Calculated properties

calcium lanthanum oxide (CaLa₄O₆) (C2/m) was studied in r2SCAN meta-GGA, where its magnetic moment equals 0.00 μB/atom.

C₇H₆CuN₄ (Cmcm) was studied in r2SCAN+rVV10, where its magnetic moment equals 0.00 μB/atom.